Calculated properties

crystal; space group; case; lab value; method; remark; result
Sc2Te3; R-3, no. 148; -; -; r²SCAN + spin-orbit coupling; The undoped crystal's own electrons and holes change the coefficient by 10 μV/K or more up to 10¹⁸ per cm³ at 300 K, up to 10¹⁹ at 600 K and up to 10²⁰ at 900 K, and the second set's often at heavier doping and lower temperature too. Those values hang on the gap, and on giving electrons and holes the same relaxation time. r2SCAN usually makes a gap too narrow. HSE06 gives these bands a gap of 0.56 eV; "undoped Seebeck coefficient (a, 300 K) 153 μV/K; undoped Seebeck coefficient (a, 600 K) 91 μV/K; undoped Seebeck coefficient (a, 900 K) 82 μV/K; undoped Seebeck coefficient (c, 300 K) 336 μV/K; undoped Seebeck coefficient (c, 600 K) 205 μV/K; undoped Seebeck coefficient (c, 900 K) 156 μV/K"
L12 ZrPt3; Pm-3m; -; ZrPt3 (P63/mmc): formation enthalpy = -552 kJ/mol, or -1.43 eV/atom (298 K); r²SCAN+rVV10; -; formation energy -1.1 eV per atom
CaAuIn4; Pmma, no. 51; -; -; r²SCAN; -; "field gradient Vzz (Ca) 1.23 ×10²¹ V/m²; field gradient's asymmetry (Ca) 0.92; quadrupole coupling size (Ca) 1.21 MHz; highest NQR line (Ca) 0.237 MHz"
Nb6SbTe; Pm-3, no. 200; -; -; r²SCAN; -; "interband ε2 (3 eV) 24; interband ε2 (5 eV) 8.9"
Mn3(SeO3)3·H2O; P-1, no. 2; -; -; r²SCAN+U; -; "electrons per atom (filled shells, O 2p) 4.9; band centre from the valence band top (filled shells, O 2p) -4.26 eV"
VCr2CoAs3; P-3m1, no. 164; -; -; r²SCAN+rVV10; -; "largest atomic moment 3.14 μB; magnetisation 0.07 T; size of the spin polarisation at Fermi level 33 %; lead of parallel spins over the best other order -129 meV per magnetic atom"
maricite-type AgMgVO4; -; Ag vacancy, μi fixed by the host's decomposition phases; -; r²SCAN with HSE06 band edges; further charges may be stable; "formation energy with Fermi level at valence band top (charge +1) 1.91 eV; formation energy with Fermi level at valence band top (charge 0) 1.17 eV; formation energy with Fermi level at valence band top (charge -1) 1.81 eV"
InBr2I; P63/mmc, no. 194; -; -; HSE; -; formation energy -0.5 eV per atom
monoclinic Ga2O3; -; Ga self-interstitial paired with a Ca atom occupying a Ga lattice site; -; HSE; -; "binding energy (positive if they attract) (Ca_Ga(-1) + Ga_i(+3) → Ca_Ga–Ga_i(+2)) 1.62 eV; binding energy (positive if they attract) (Ca_Ga(-1) + Ga_i(+1) → Ca_Ga–Ga_i(0)) 0.77 eV"
Y2MgPt4Zn3; P-4m2, no. 115; -; -; r²SCAN; -; "permittivity at 633 nm (ε1) -6.3; permittivity at 633 nm (ε2) 18"
Ru2CuAl; P4mm, no. 99; -; -; LDA; -; "density of states within about 0.2 eV of the Fermi level 0.587 states/eV per atom; mean Fermi velocity 2.432 10⁵ m/s"
C8H22N8NiO10; P-1, no. 2; -; -; r²SCAN+rVV10; -; net magnetic moment 0.0 μB per atom
CaNb4O11; P6322, no. 182; -; -; r²SCAN; -; "rms displacement along one axis at 298 K (Ca) 0.095 Å; rms displacement along one axis at 298 K (Nb) 0.075 Å; rms displacement along one axis at 298 K (O) 0.090 Å"
Ti3Se2S4; C2/m, no. 12; under an applied pressure of 1 GPa; -; r²SCAN+D3(BJ); -; lowest optical phonon at the zone centre (negative if imaginary) 107.2 cm⁻¹
Ba3Lu2O7; I4/mmm; -; -; r²SCAN; -; "log moment slope with log volume 0.26; hydrostatic bulk modulus 102 GPa"
As2Se2S; C2/m, no. 12; holes; -; HSE06 + spin-orbit coupling; -; "Seebeck coefficient at 600 K (doping 1e+18 per cm³) 634 μV/K; Seebeck coefficient at 600 K (doping 1e+19 per cm³) 436 μV/K; Seebeck coefficient at 600 K (doping 1e+20 per cm³) 247 μV/K; Seebeck coefficient at 600 K (doping 1e+21 per cm³) 90 μV/K"